First-principles data

When cubic NaPbHfNbO6 (space group F-43m) is calculated with GGA-PBEsol (remark: doubtful), the effective mass of electrons is 0.53 m₀. We ran r²SCAN+rVV10 on monoclinic Cs2SrCu2Cl6 (space group C2/m) and found that its effective mass of electrons is 0.49 m₀. We ran r²SCAN on tetragonal CaAu2F8 (space group P4/mcc) and found that its effective mass of electrons is 2.30 m₀. When Zn5Se3STe (space group Cm) is calculated with GGA-PBEsol, the effective mass of electrons is 0.10 m₀. When tetragonal AgPbSeF (space group P4/nmm) is calculated with r²SCAN, the effective mass of electrons is 0.71 m₀. When rhombohedral magnesium scandium selenide (MgSc2Se4) (space group R-3m) is calculated with r²SCAN+rVV10, the effective mass of electrons is 2.23 m₀. When monoclinic Li3La2NpS6 (space group C2/m) is calculated with r²SCAN, the effective mass of electrons is 0.59 m₀. We ran r²SCAN+rVV10 on monoclinic Sr2YUS6 (space group P21/c) and found that its effective mass of electrons is 4.20 m₀.